Computed values

Fr₂YInCl₆ (Fm3̄m, No. 225); r2SCAN+rVV10; convex hull distance ΔE_hull: 38 meV atom⁻¹; density ρ: 4.06 g cm⁻³; formation energy per atom including spin-orbit coupling: -2.231 eV per atom
LaNiF₅ (C2/c, No. 15); r2SCAN+U; convex hull distance ΔE_hull: 108 meV atom⁻¹; density ρ: 4.35 g cm⁻³
Na₃LaNd₂Te₆ (C2/m, No. 12); r2SCAN+rVV10 (remark: 4f levels left out); convex hull distance ΔE_hull: 0.0 meV atom⁻¹; density ρ: 5.25 g cm⁻³; formation energy per atom including spin-orbit coupling: -1.588 eV per atom
SnSbAsSe (R3m, No. 160); r2SCAN+rVV10; convex hull distance ΔE_hull: 124 meV atom⁻¹; E_coh: 3.13 eV per atom; density ρ: 4.62 g cm⁻³; formation energy per atom including spin-orbit coupling: -0.116 eV per atom
TlMnInBr₆ (P3̄1c, No. 163); r2SCAN+U+rVV10; convex hull distance ΔE_hull: 31 meV atom⁻¹; density ρ: 4.80 g cm⁻³; formation energy per atom including spin-orbit coupling: -1.038 eV per atom
Na₂PdSnF₈ (P1̄, No. 2); DFT-r2SCAN; convex hull distance ΔE_hull: 57 meV atom⁻¹; E_coh: 3.88 eV per atom; density ρ: 4.11 g cm⁻³; formation energy per atom including spin-orbit coupling: -2.499 eV per atom
Ba3Ac2UAs6 (C2/m); r2SCAN+rVV10; convex hull distance ΔE_hull: 49 meV atom⁻¹; E_coh: 4.62 eV per atom; density ρ: 6.58 g cm⁻³; formation energy per atom including spin-orbit coupling: -1.416 eV per atom
GaSbO₄ (I4₁md, No. 109); DFT-r2SCAN; convex hull distance ΔE_hull: 0.0 meV atom⁻¹; E_coh: 4.59 eV per atom; density ρ: 6.58 g cm⁻³; formation energy per atom including spin-orbit coupling: -1.790 eV per atom; vs measured: GaSbO4 (rutile, P42/mnm): density = 6.54 g/cm³
C₁₆H₁₂HgN₆O₄ (P1̄, No. 2); r2SCAN+rVV10; convex hull distance ΔE_hull: 403 meV atom⁻¹; E_coh: 4.94 eV per atom; density ρ: 2.27 g cm⁻³; formation energy per atom including spin-orbit coupling: -0.011 eV per atom
Sc₃O₃N (P2₁/m, No. 11); DFT-r2SCAN; convex hull distance ΔE_hull: 89 meV atom⁻¹; E_coh: 6.92 eV per atom; density ρ: 4.07 g cm⁻³
double perovskite La₂CoIrO₆; r2SCAN+U; convex hull distance ΔE_hull: 0.0 meV atom⁻¹; density ρ: 8.25 g cm⁻³; formation energy per atom including spin-orbit coupling: -2.512 eV per atom
NaGaWO₅ (C2/c, No. 15); DFT-r2SCAN; convex hull distance ΔE_hull: 36 meV atom⁻¹; E_coh: 5.49 eV per atom; density ρ: 5.79 g cm⁻³; formation energy per atom including spin-orbit coupling: -2.219 eV per atom
YCr(PO₄)₂ (P3̄m1, No. 164); r2SCAN+U; convex hull distance ΔE_hull: 101 meV atom⁻¹; density ρ: 3.86 g cm⁻³
KCrAs₂OSe₆ (C2, No. 5); r2SCAN+rVV10; convex hull distance ΔE_hull: 156 meV atom⁻¹; E_coh: 3.29 eV per atom; density ρ: 4.15 g cm⁻³
K₂Cd₂IrO₆ (C2/m, No. 12); DFT-r2SCAN; convex hull distance ΔE_hull: 35 meV atom⁻¹; E_coh: 3.79 eV per atom; density ρ: 5.75 g cm⁻³; formation energy per atom including spin-orbit coupling: -1.249 eV per atom
Ca₃Al₃SbSi₂O₁₄ (P321, No. 150); DFT-r2SCAN; convex hull distance ΔE_hull: 3 meV atom⁻¹; E_coh: 6.07 eV per atom; density ρ: 3.66 g cm⁻³; formation energy per atom including spin-orbit coupling: -3.080 eV per atom